First-principles data

Q: What does r²SCAN and r²SCAN+rVV10 give for ordered Sn0.25Ge0.75S (Pm) (remark: signs depend on the cell's orientation)?
A: The r33 (electronic contribution) is 0.41 pm/V, the r13 (electronic contribution) is 0.35 pm/V, the r11 (electronic contribution) is -0.99 pm/V, the r51 (electronic contribution) is 0.34 pm/V, the r62 (electronic contribution) is -1.27 pm/V and the r53 (electronic contribution) is -0.09 pm/V.

Q: What does r²SCAN with spin–orbit coupling give for electrons in Ba3Zr2TiO9 (P-3m1)?
A: The maximum PF/τ at 300 K is 24 ×10¹⁰ W/(m K² s), the maximum PF/τ at 600 K is 59 ×10¹⁰ W/(m K² s) and the maximum PF/τ at 900 K is 81 ×10¹⁰ W/(m K² s).

Q: What does DFT (r2SCAN) give for LaIrSn (P-62m) (remark: metallic, and in good metals electrons carry most of the heat)?
A: The longitudinal sound velocity is 3.91 km/s, the transverse elastic wave velocity vt is 1.92 km/s, the vm is 2.16 km/s, the characteristic Debye temperature Θ is 225 K and the amorphous limit of the lattice thermal conductivity is 0.53 W m-1 K-1.

Q: What does DFT (r2SCAN) give for a (012) slab of PrH3 (Pmmn)?
A: The γ_surf is 0.76 J/m².

Task: estimate the TASK result for BaSI (Immm) (remark: doubtful).
Answer: direction-averaged hole mass mh (harmonic mean) 4.610 m_e

Q: What does DFT (r2SCAN) give for SrMg2In4Al (R-3m)?
A: The reflectance at 450 nm is 76 %, the reflectance at 550 nm is 79 %, the reflectance at 633 nm is 79 % and the reflectance at 650 nm is 78 %.

Q: What does HSE06+D3 give for Al2S3 (R3m)?
A: The formation energy is -1.22 eV/atom.
Measurements on Al2S3 (P61) find a formation enthalpy of -172.9 kcal/mol (298 K, combustion microbomb calorimetry).

Task: estimate the r²SCAN+rVV10, from the Fermi surface result for Au2Sn (P-3m1).
Answer: ⟨ħω_p⟩ 8.70 eV

Task: estimate the PBEsol on HSE06 bands result for conduction electrons in 2H delafossite AgAlO2.
Answer: energy of the highest-frequency phonon mode 97 meV

Q: What does DFT (r2SCAN) give for Ga in place of Si at the interface of TiSi(111) on Si(001) (0.56×10¹⁴ per cm²) (remark: an idealized interface; this method failed its lab check)?
A: The dopant-induced shift of the electron Schottky barrier is 0.01 eV.

Task: estimate the r²SCAN with spin–orbit coupling result for conduction electrons in ordered CdTe0.2S0.8 (R3m) (remark: The undoped crystal's own electrons and holes change the coefficient by 10 μV/K or more up to 10¹⁸ per cm³ at 300 K, up to 10¹⁹ at 600 K and up to 10¹⁹ at 900 K, and the second set's often at heavier doping and lower temperature too. Those values hang on the gap, and on giving electrons and holes the same relaxation time. r2SCAN can close a real gap. HSE06 gives these bands a gap of 0.31 eV).
Answer: maximum PF/τ at 300 K 1.3 ×10¹⁰ W/(m K² s), maximum PF/τ at 600 K 3.6 ×10¹⁰ W/(m K² s) and maximum PF/τ at 900 K 6.2 ×10¹⁰ W/(m K² s)

Task: estimate the r²SCAN+rVV10 result for La4IrTe3 (P2/c).
Answer: atomic volume 32.9 Å^3/atom